Simulation summary

1. LiRuIn2 (110) surface (Fm-3m, No. 225), LiRuIn2-terminated, with LiRuIn2 beneath: DFT (r2SCAN) surface relaxation Δz of the outer Li atoms (relative to the slab center, outward positive) 0.14 Å, surface relaxation Δz of the outer Ru atoms (relative to the slab center, outward positive) -0.18 Å, surface relaxation Δz of the outer In atoms (relative to the slab center, outward positive) 0.08 Å
2. Ca3PdZn8 (R-3m, No. 166): DFT (r2SCAN) Pd 4d electron count per atom (filled states) 9.6, Pd 4d-band center vs. E_F (occupied states) -3.22 eV, Zn 3d electron count per atom (filled states) 10, Zn 3d-band center vs. E_F (occupied states) -7.47 eV
3. amorphous La2Si2O7, As on Si's site, mean over sites: DFT (r2SCAN) (remark: the same calculation in HSE06 failed its lab check; a learned potential made the glass) donor level (0/1+) above E_v 2.72 eV, acceptor ionization energy (1-/0) 1.28 eV, transition level (1-/1+) above E_v 2.00 eV
4. tetragonal AlInP2(100) [zincblende (110)] covered by monoclinic HfS3(001): r2SCAN+rVV10 interfacial work of separation 0.369 J m-2, shortest interfacial contact distance 2.09 Å, dipole-induced potential shift at the interface -0.0899 eV
5. La2PtZn2 (C2/m, No. 12): DFT (r2SCAN) Re(ε) at 633 nm -10, imaginary part of the dielectric function at 633 nm 12
6. PbMg2Se2Te (Immm, No. 71): DFT-PBEsol cell volume per atom 25.3 Å^3/atom
7. Ba2Zn2AsSbF2 (P4mm): DFT (r2SCAN) (remark: doubtful) lowest optical-branch frequency at the BZ center (negative for an imaginary mode) -52.36 1/cm
8. Hg2Zn2Se3Te (Cm): BEEF-vdW cell volume per atom 29.3 Å^3/atom
9. Zr2PdSi2 (Immm, No. 71): SevenNet-0 (machine-learned potential) cell volume per atom 17.2 Å^3/atom
10. Sr3GeO5 (I4/mcm, No. 140): DFT (r2SCAN) Ge–O nearest-neighbor distance 1.75 Å, Sr–O nearest-neighbor distance 2.45 Å
11. In2ZrBr6 (P4/mnc, No. 128), hole-type charge carriers: HSE06 + SOC Seebeck coefficient at 900 K and a carrier concentration of 1e+18 cm⁻³ 721 μV/K, Seebeck coefficient at 900 K and a carrier concentration of 1e+19 cm⁻³ 523 μV/K, Seebeck coefficient at 900 K and a carrier concentration of 1e+20 cm⁻³ 326 μV/K, Seebeck coefficient at 900 K and a carrier concentration of 1e+21 cm⁻³ 140 μV/K
12. LaCoSn2Bi (P4/mmm, No. 123): r2SCAN+rVV10 Co–Sn nearest-neighbor distance 2.47 Å, La–Co nearest-neighbor distance 2.57 Å, La–Bi nearest-neighbor distance 3.50 Å